{"formula": "Sc4Mn3Al16", "sg": "P4/mmm", "xc": "DFT-r2SCAN", "atomic volume [A^3/atom]": 17.0}
{"formula": "Ba7Ca16HgBr48", "sg": "P3", "xc": "r2SCAN0", "atomic volume [A^3/atom]": 36.2}
{"formula": "CrCu3Te4", "sg": "P-43m", "xc": "MACE-MPA-0 (machine-learned potential)", "atomic volume [A^3/atom]": 26.9}
{"formula": "Zr5CrN6", "sg": "C2/m", "xc": "DFT-HSE06", "remark": "not the ground state", "atomic volume [A^3/atom]": 11.4}
{"formula": "Ca2Mn2Si3O12", "sg": "I41/acd", "xc": "r2SCAN+U", "atomic volume [A^3/atom]": 10.8}
{"formula": "Rb5AlMo4O16", "sg": "P1", "xc": "DFT-r2SCAN", "atomic volume [A^3/atom]": 19.3}
{"formula": "Mn3Mg2STe4", "sg": "R3m", "xc": "SevenNet-l3i5 (machine-learned potential)", "remark": "not the ground state", "atomic volume [A^3/atom]": 30.7}
{"formula": "Cd2HfTiO6", "sg": "R3", "case": "+3% uniaxial deformation along [0001]", "xc": "N12", "atomic volume [A^3/atom]": 12.5}
{"formula": "NbPt2Co", "sg": "P4/mmm", "xc": "DFT (LDA)", "atomic volume [A^3/atom]": 13.9}
{"formula": "Nb4InC2Se", "sg": "P-6m2", "xc": "DFT-r2SCAN", "atomic volume [A^3/atom]": 15.3}
{"formula": "Ba2CaNi3F12", "sg": "R-3m", "xc": "r2SCAN+U", "atomic volume [A^3/atom]": 14.0}
{"formula": "CuFe2(PO4)3", "sg": "R-3c", "xc": "r2SCAN+U", "atomic volume [A^3/atom]": 11.8}